Nb3As (Pm-3n) by r²SCAN -> unit cell volume 134.6 Å³, number of atoms in the cell 8
Co4Fe5Si3 (Imm2) by PBEsol -> unit cell volume 255.3 Å³, number of atoms in the cell 24
Cu2GeO4 (P2/m) by r²SCAN -> unit cell volume (14 atoms) 142.0 Å³, volume per atom 10.14 Å³
Ir2Mo (I4_1/amd) by r²SCAN -> unit cell volume (Z = 8) 349.1 Å³
Al2Pd5Mg (Pbam) by r²SCAN -> unit cell volume 233.4 Å³, number of atoms in the cell 16
ScZrAl (P4/nmm) by optB86b-vdW -> unit cell volume (6 atoms) 123.7 Å³, volume per atom 20.61 Å³
InCu2BS4 (I-4) by PBEsol -> unit cell volume 273.3 Å³, number of formula units Z 2, volume per atom 17.08 Å³
Sc3SrP3 (Pmma) by r²SCAN -> unit cell volume 321.2 Å³, number of atoms in the cell 14
CrPrO3 (R-3c) by r²SCAN -> unit cell volume (hexagonal axes, 30 atoms) 344.5 Å³
Nb3TiCN3 (R3m) by PET-MAD-S 1.6 (machine-learned potential) -> unit cell volume (hexagonal axes, Z = 3) 256.3 Å³
Ni3Au3Co (Imm2) by PET-OMat-S (machine-learned potential) -> unit cell volume (14 atoms) 195.3 Å³
Ni7Pd5 (Cmmm) by PET-OMat-S (machine-learned potential) -> unit cell volume 307.8 Å³, number of atoms in the cell 24
ZnLaSi (I4_1md) by PBEsol -> unit cell volume 259.9 Å³, number of formula units Z 4
HgCu2GeSeS3 (Cm) by HSE06 -> unit cell volume (Z = 2) 335.4 Å³, volume per atom 20.96 Å³
Ge3Sn3N8 (R3) by PET-OMAD-S (machine-learned potential) -> unit cell volume (hexagonal axes) 549.0 Å³, number of atoms in the cell 42
TiYGeH (I4/mmm) by r²SCAN -> unit cell volume (16 atoms) 257.1 Å³
MoTiN (P4/nmm) by r²SCAN -> unit cell volume 70.78 Å³, number of formula units Z 2, volume per atom 11.80 Å³
ThCu2Br6 (P-31m) by r2SCAN+D3(BJ) -> unit cell volume 248.8 Å³, number of atoms in the cell 9
NiAs-type MgSe (P63/mmc) by OFR2 -> unit cell volume (Z = 2) 79.97 Å³, volume per atom 19.99 Å³
LiSeAsTe (Cm) by r²SCAN -> unit cell volume 196.2 Å³, number of formula units Z 2
D88 Ti5Si3 by r²SCAN -> unit cell volume 245.3 Å³, number of formula units Z 2, volume per atom 15.33 Å³
InGa2AlN2As2 (Pm) by PBEsol -> unit cell volume (8 atoms) 137.8 Å³
W2NbTa3C6 (P-62m) by r²SCAN -> unit cell volume 133.9 Å³, number of formula units Z 1
TlLi2SbO4 (I-42m) by HSE06 -> unit cell volume 232.8 Å³, number of atoms in the cell 16